Crystal  Space group  Case  Method  Remark  Work function [eV]  measured
Cr$_2$PdTe$_6$  -  neutral missing Te atom in a sheet, supercell size: 36 atoms  PBEsol  -  4.77  -
In4SbTe3  I4/mmm  (100) surface, 12.3 Å film  HSE06  -  4.50  -
B$_3$Ru$_2$  P6$_3$/mmc  (10$\bar{1}$0) surface  r²SCAN  -  5.02  -
CsCl-type ZnZr  -  (310) surface  r²SCAN  -  3.80  -
Al$_3$Ni$_2$Pd  P4/mmm  (110) surface, slab thickness = 10.3 Å  v2-sregTM  -  4.86  -
Sc2CuAs  Cmcm  (010) surface  r²SCAN  -  4.21  -
CInLa$_3$  Pm$\bar{3}$m  (110) surface, terminated by half a layer of La, with LaInC beneath  r²SCAN  -  2.08  -
Sc7P3  P63mc  (0001) surface, ending in 3 Sc over Sc  r²SCAN  -  3.37  -
μ-Fe$_6$Ta$_7$  -  (10$\bar{1}$1) surface, Ta-terminated, with Fe beneath  r²SCAN  -  4.29  -
AgPd$_5$Sn$_3$  P6$_3$/mcm  (0001) surface  RPBE  -  4.15  -
Ti2MnCo  Fm-3m  (210) surface  r²SCAN  -  3.87  -
Ag$_2$Au$_3$Zn$_3$  P4mm  (110) surface  PBEsol  -  4.72  -
C$_2$MoU  Pnma  (110) surface  r²SCAN  -  3.49  -
TiMnRuSn  F-43m  (110) surface, 4.3 Å film  PBEsol  doubtful  4.18  -
RhSn$_2$SrZn  P4/nmm  (100) surface, slab thickness = 6.9 Å  PBEsol  -  3.84  -
Co$_3$Ga$_8$Y$_3$  Immm  (100) surface  r²SCAN  -  4.14  -
Pt$_2$Sn$_3$  R$\bar{3}$c  (10$\bar{1}$1) surface, slab thickness = 11.1 Å  PBEsol  -  4.44  -
Ni2Si  P-62m  (10-10) surface, ending in Ni over Si, Ni and Ni2Si  r²SCAN  -  4.99  Ni2Si (Pnma): work function = 4.9 eV
Al$_{11}$GaMg$_{17}$  Cm  (110) surface, terminated by half a layer of Mg, with 2 Mg and 2 Al beneath  r²SCAN  -  3.63  -
Sc2PtPdGa4  -  (010) film, about 8 Å thick (on the ordered crystal's own axes)  r²SCAN  -  4.36  -
C$_{12}$La$_{21}$Mn$_8$Sb$_7$  Fm$\bar{3}$m  (111) surface, terminated by 3 Sb, with 3 La beneath  r²SCAN  -  3.16  -
EuGe$_2$  Cmmm  (001) surface, terminated by 2 Ge, with Eu beneath  r²SCAN  -  4.83  -
Bi$_4$Mg$_3$Sb$_2$  P$\bar{1}$  (001) surface  r2SCAN+rVV10  -  3.96  -
P$_3$Rh  Im$\bar{3}$  (211) surface, terminated by half a layer of Rh, with P beneath  r²SCAN  -  4.69  -
Al$_3$Hf$_2$Ta$_2$  P6/mmm  (11$\bar{2}$1) surface  r²SCAN  -  4.24  -
NaAu2  Fd-3m  (100) surface, ending in half a plane of Au over Na  r²SCAN  -  3.86  -
As$_2$ScTi$_2$Zr  I4mm  (103) surface, Ti-terminated, with As and Sc beneath  r²SCAN  -  3.68  -
FeB-type PtY  -  (210) surface  PBEsol  -  3.47  -
Mn$_4$P$_2$Sc  P4$_2$/mnm  (100) surface, slab thickness = 13.5 Å  r²SCAN  doubtful  4.83  -
tetragonal RuTa  -  (100) surface, terminated by half a layer of Ru, with Ta beneath  r²SCAN  -  3.94  -
AlCu$_2$IrSc$_4$  R$\bar{3}$m  (01$\bar{1}$2) surface, Cu-terminated, with Sc beneath  r²SCAN  -  3.05  -
Pr$_2$Tl  Pmmn  (001) surface, PrTl-terminated, with PrTl beneath  r²SCAN  -  3.32  -